Simulation summary

cubic CaIrAs (P2_13)
functional: r²SCAN
perceptual lightness L*: 78
a* value: -7
b*: 4
C*_ab: 8

tetragonal LiZn2InTe4 (I-42m)
functional: r²SCAN+rVV10 shifted to the HSE06 gap
calculated onset–gap separation (E_onset − E_gap): 0.03 eV
lowest photon energy with direct absorption coefficient α_dir ≥ 10 μm⁻¹: 2.88 eV
linear absorption coefficient (direct transitions, 589 nm): 0.00 per μm
theoretical maximum power conversion efficiency of a 0.5 μm thick solar cell from direct absorption: 16.2 %